## ThOSe (P4/nmm, no. 129)
DFT-r2SCAN results
ratio of bulk to shear moduli (K/G): 1.96
speed of longitudinal sound waves: 4.72 km s⁻¹
shear-wave speed c$_{s}$: 2.60 km s⁻¹
mean sound velocity v$_{m}$: 2.90 km s⁻¹
Debye temperature θ$_{D}$: 322 K
κ$_{min}$: 0.77 W m-1 K-1
expt.: Debye temperature = 368 K (PbFCl type, calorimetric, extrapolated to 0 K)

## C16H28N6O18P4Zn2 (P-1)
r2SCAN+rVV10 results
ratio of bulk to shear moduli (K/G): 2.37
speed of longitudinal sound waves: 4.78 km s⁻¹
shear-wave speed c$_{s}$: 2.48 km s⁻¹
mean sound velocity v$_{m}$: 2.78 km s⁻¹
Debye temperature θ$_{D}$: 395 K
κ$_{min}$: 1.2 W m-1 K-1

## Ni$_{5}$LaP$_{2}$ (Immm, no. 71)
DFT-r2SCAN results
remark: metallic, and in good metals electrons carry most of the heat
ratio of bulk to shear moduli (K/G): 2.73
speed of longitudinal sound waves: 5.50 km s⁻¹
shear-wave speed c$_{s}$: 2.73 km s⁻¹
mean sound velocity v$_{m}$: 3.06 km s⁻¹
Debye temperature θ$_{D}$: 383 K
κ$_{min}$: 1.1 W m-1 K-1

## Ni$_{6}$ZrSc$_{5}$ (Cmmm, no. 65)
DFT-r2SCAN results
remark: metallic, and in good metals electrons carry most of the heat
ratio of bulk to shear moduli (K/G): 2.45
speed of longitudinal sound waves: 5.62 km s⁻¹
shear-wave speed c$_{s}$: 2.89 km s⁻¹
mean sound velocity v$_{m}$: 3.24 km s⁻¹
Debye temperature θ$_{D}$: 385 K
κ$_{min}$: 1.0 W m-1 K-1

## Y3Mg4Au4 (Immm)
DFT-r2SCAN results
remark: metallic, and in good metals electrons carry most of the heat
ratio of bulk to shear moduli (K/G): 3.94
speed of longitudinal sound waves: 3.54 km s⁻¹
shear-wave speed c$_{s}$: 1.54 km s⁻¹
mean sound velocity v$_{m}$: 1.74 km s⁻¹
Debye temperature θ$_{D}$: 184 K
κ$_{min}$: 0.47 W m-1 K-1

## Pt$_{4}$ScCa$_{2}$Si$_{3}$ (P-4m2, no. 115)
DFT-r2SCAN results
remark: metallic, and in good metals electrons carry most of the heat
ratio of bulk to shear moduli (K/G): 3.65
speed of longitudinal sound waves: 4.39 km s⁻¹
shear-wave speed c$_{s}$: 1.96 km s⁻¹
mean sound velocity v$_{m}$: 2.22 km s⁻¹
Debye temperature θ$_{D}$: 250 K
κ$_{min}$: 0.67 W m-1 K-1

## Tl$_{3}$AsO$_{4}$ (P6$_{3}$, no. 173)
DFT-r2SCAN results
ratio of bulk to shear moduli (K/G): 1.23
speed of longitudinal sound waves: 1.77 km s⁻¹
shear-wave speed c$_{s}$: 1.10 km s⁻¹
mean sound velocity v$_{m}$: 1.21 km s⁻¹
Debye temperature θ$_{D}$: 130 K
κ$_{min}$: 0.29 W m-1 K-1

## TiBa$_{4}$N$_{4}$ (P-1, no. 2)
DFT-r2SCAN results
ratio of bulk to shear moduli (K/G): 3.23
speed of longitudinal sound waves: 3.77 km s⁻¹
shear-wave speed c$_{s}$: 1.76 km s⁻¹
mean sound velocity v$_{m}$: 1.99 km s⁻¹
Debye temperature θ$_{D}$: 214 K
κ$_{min}$: 0.53 W m-1 K-1

## BiCaRbBr$_{6}$ (P312, no. 149)
r2SCAN+rVV10 results
ratio of bulk to shear moduli (K/G): 3.00
speed of longitudinal sound waves: 2.26 km s⁻¹
shear-wave speed c$_{s}$: 1.09 km s⁻¹
mean sound velocity v$_{m}$: 1.22 km s⁻¹
Debye temperature θ$_{D}$: 108 K
κ$_{min}$: 0.22 W m-1 K-1

## NdRe2 (P63/mmc)
DFT-r2SCAN results
remark: metallic, and in good metals electrons carry most of the heat
ratio of bulk to shear moduli (K/G): 8.93
speed of longitudinal sound waves: 3.91 km s⁻¹
shear-wave speed c$_{s}$: 1.22 km s⁻¹
mean sound velocity v$_{m}$: 1.39 km s⁻¹
Debye temperature θ$_{D}$: 154 K
κ$_{min}$: 0.49 W m-1 K-1

## Al$_{3}$Ga$_{6}$Co$_{2}$Ba (P6/mmm, no. 191)
DFT-r2SCAN results
remark: metallic, and in good metals electrons carry most of the heat
ratio of bulk to shear moduli (K/G): 1.34
speed of longitudinal sound waves: 5.35 km s⁻¹
shear-wave speed c$_{s}$: 3.27 km s⁻¹
mean sound velocity v$_{m}$: 3.61 km s⁻¹
Debye temperature θ$_{D}$: 416 K
κ$_{min}$: 0.99 W m-1 K-1

## Mn (R3c, no. 161)
DFT-r2SCAN results
remark: metallic, and in good metals electrons carry most of the heat
ratio of bulk to shear moduli (K/G): 1.30
speed of longitudinal sound waves: 4.59 km s⁻¹
shear-wave speed c$_{s}$: 2.82 km s⁻¹
mean sound velocity v$_{m}$: 3.12 km s⁻¹
Debye temperature θ$_{D}$: 382 K
κ$_{min}$: 0.97 W m-1 K-1
expt.: Mn (A12, I-43m): transverse speed of sound = 3280 m/s; Mn (I-43m): longitudinal speed of sound = 5.56 km/s (298 K), Debye temperature = 410 K (low-temperature value)